crystal & symmetry & functional & remark & result \\
\hline
NbTaLi$_{2}$O$_{6}$ & R3 & r²SCAN & - & volume of the conventional unit cell (hexagonal axes) 316.2 Å³; number of formula units Z 3 \\
Cd$_{3}$MgS$_{2}$Te$_{2}$ & Cm & LDA & - & volume of the conventional unit cell 448.3 Å³; number of atoms in the cell 16; volume per atom 28.02 Å³ \\
Cs$_{3}$BF$_{6}$ & Cmc2$_{1}$ & r²SCAN & - & volume of the conventional unit cell (40 atoms) 988.8 Å³; volume per atom 24.72 Å³ \\
Ba5Cu2Ga & I4/mcm & r²SCAN & - & volume of the conventional unit cell (32 atoms) 1224 Å³; volume per atom 38.25 Å³ \\
In4GaNAs4 & I-4 & r²SCAN & - & volume of the conventional unit cell (Z = 2) 483.9 Å³; volume per atom 24.20 Å³ \\
Nb$_{2}$MnO$_{6}$ & Pbcn & HSE06 & - & volume of the conventional unit cell (Z = 4) 423.4 Å³ \\
Ti$_{3}$Nb$_{5}$N$_{8}$ & P2/m & PBEsol & - & volume of the conventional unit cell 160.9 Å³; number of atoms in the cell 16; volume per atom 10.05 Å³ \\
CoAsS$_{3}$ & Pnma & r2SCAN+rVV10 & - & volume of the conventional unit cell (Z = 4) 346.8 Å³ \\
Pd$_{16}$CrSi$_{15}$ & Cm & r²SCAN & - & volume of the conventional unit cell (Z = 2) 947.8 Å³; volume per atom 14.81 Å³ \\
Hf4Cr & I4/m & r²SCAN & - & volume of the conventional unit cell 200.3 Å³; number of formula units Z 2 \\
BaCsBr$_{3}$ & Pnma & r2SCAN+rVV10+SOC & - & volume of the conventional unit cell 799.6 Å³; number of formula units Z 4; volume per atom 39.98 Å³ \\
In$_{5}$Sb$_{3}$As$_{2}$ & C2 & r2SCAN+SOC & - & volume of the conventional unit cell 647.5 Å³; number of formula units Z 2 \\
Zn$_{4}$Cu$_{4}$Hf & I4/mmm & r²SCAN & - & volume of the conventional unit cell 247.4 Å³; number of formula units Z 2; volume per atom 13.74 Å³ \\
NbBiO$_{4}$ & Cmc2$_{1}$ & HSE06 & - & volume of the conventional unit cell (24 atoms) 335.3 Å³ \\
KMo$_{3}$O$_{14}$P$_{2}$ & P2$_{1}$/m & r2SCAN+U & - & volume of the conventional unit cell 553.6 Å³; number of formula units Z 2 \\
Ga5In2As4Sb3 & R3m & SevenNet-l3i5 (machine-learned potential) & - & volume of the conventional unit cell (hexagonal axes, Z = 3) 1175 Å³ \\
Fe$_{3}$MnNb$_{2}$ & P6$_{3}$/mmc & r²SCAN & - & volume of the conventional unit cell 165.0 Å³; number of formula units Z 2; volume per atom 13.75 Å³ \\
Pt$_{2}$PdCs$_{2}$Se$_{4}$ & Fmmm & PBEsol & - & volume of the conventional unit cell 1022 Å³; number of formula units Z 4 \\
BaO4IBr & Aea2 & vdW-DF-C09 & doubtful: it relaxed to a cell whose proportions differ from the given one's by over 8% & volume of the conventional unit cell 532.3 Å³; number of atoms in the cell 28 \\
BeBaO$_{2}$ & Fmmm & r²SCAN & - & volume of the conventional unit cell 512.3 Å³; number of formula units Z 8 \\
Pb2SbBr & P3m1 & PET-OMat-S (machine-learned potential) & - & volume of the conventional unit cell (4 atoms) 158.6 Å³ \\
Pt$_{9}$CrSc$_{2}$ & P4/mmm & PET-OMat-S (machine-learned potential) & - & volume of the conventional unit cell 188.4 Å³; number of atoms in the cell 12 \\
FeWV$_{6}$ & Amm2 & r²SCAN & - & volume of the conventional unit cell (Z = 2) 209.3 Å³; volume per atom 13.08 Å³ \\
Al2 In1 Ni1 Ti3 Zn2 & Amm2 & HSE06 & - & volume of the conventional unit cell 278.0 Å³; number of formula units Z 2 \\